Experimental results

- Zr(IO3)4 (P4/n, 34 atoms per cell, single crystal, X-ray diffraction): volume of the unit cell (measured) 526 Å³
- InTe (TlSe type, I4/mcm, 16 atoms per cell): volume of the unit cell (measured) 507.9 Å³